| Crystal | Space group | Theory | EB of the lowest-lying direct exciton [eV] | Photon energy of the first optically allowed exciton resonance [eV] | n(589 nm) with excitonic effects |
|---|---|---|---|---|---|
| BSe | P-3m1, No. 164 | G0W0+BSE | 0.258 | 4.166 | 2.731 |